Computed values

| compound | space group | case | functional | remark | result |
|---|---|---|---|---|---|
| BaAl(BO3)F2 | P-62c | K on Ba's site, in the growth that favours it most | r2SCAN with HSE06 band edges | further charges may be stable | E_f(q = 0, EF = E_VBM) 1.94 eV; E_f(q = -1, EF = E_VBM) 3.67 eV |
| InSiSe3 | P-31m | substitutional Cl on the Se site, optimal growth conditions for forming the defect | r2SCAN+rVV10 with HSE06 band edges | further charges may be stable | E_f(q = +1, EF = E_VBM) -0.58 eV; E_f(q = -1, EF = E_VBM) 2.79 eV |
| AlCdAgTe3 | Cm | Cd-on-Al antisite, optimal growth conditions for forming the defect | r2SCAN+rVV10 with HSE06 band edges | further charges may be stable | E_f(q = -1, EF = E_VBM) 0.51 eV |
| collinsite (Ca2Mg(PO4)2·2H2O) | - | missing O atom, most favourable growth environment for this defect, position 2i, (x, y, z) = (0.07, 0.95, 0.28) | r2SCAN with HSE06 band edges | further charges may be stable | E_f(q = +2, EF = E_VBM) -3.32 eV; E_f(q = 0, EF = E_VBM) 2.06 eV |